Simulation summary

1. Y3WO7 (space group C2221), (011) facet: r2SCAN surface energy σ 0.92 J m-2
2. YRh5Si2 (space group Immm): r2SCAN worst-axis resistivity scaling figure of merit ρ_0 × λ 15.8 ×10⁻¹⁶ Ω m²
3. Sr8IrAu2 (space group C2/m): r2SCAN+rVV10 ΔE_f -0.31 eV per atom
4. ZnAl2SeS3 (space group P1): r2SCAN (remark: signs depend on the cell's orientation) SHG coefficient d32 -0.48 pm/V, SHG coefficient d22 -0.31 pm/V, SHG coefficient d16 -0.10 pm/V, SHG coefficient d12 -0.08 pm/V
5. Ag4Zn (space group I4/m): r2SCAN (remark: metallic, and in good metals electrons carry most of the heat) B/G 4.35, compressional wave velocity 3.71 km s⁻¹, transverse sound velocity 1.56 km s⁻¹, v_m 1.76 km s⁻¹, Debye temperature θ_D 205 K, minimal lattice thermal conductivity (k_min) 0.58 W/(m·K)
6. FeGeAl (space group I4mm): RPA@PBEsol (remark: doubtful: it includes the strain energy of another functional's geometry) ΔE_f -0.12 eV per atom
7. C2/c ZnSiO3(110)/F-43m BP(110) junction: r2SCAN+rVV10 W_sep 1.26 J m-2, shortest distance across the interface 1.46 Å, interface dipole barrier 0.79 eV
8. melt-quenched amorphous C:H (81 at.% C and 19 at.% H, mass density 2.819 g cm⁻³): r2SCAN+rVV10 (remark: a learned potential made the glass) tensile modulus 553.199 GPa, average atomic coordination 3.627, mean bond length ⟨d⟩ 1.504 Å, energy of formation from the elements 0.430 eV per atom, P 18.280 GPa
9. In5P3S3 (space group Pmm2): r2SCAN+rVV10 and r2SCAN Frohlich constant for electrons 0.490, polaron binding energy for electrons 13 meV, electron polaron mass 0.16 mₑ, effective LO phonon energy ħω_LO 25 meV
10. SrYMg4 (space group F-43m): r2SCAN incompressibility 35 GPa
11. HfTi4Rh (space group C2/m): r2SCAN incompressibility 133 GPa
12. Ag2ZnGeTe4 (space group I-4): r2SCAN+rVV10 ΔE_f -0.18 eV per atom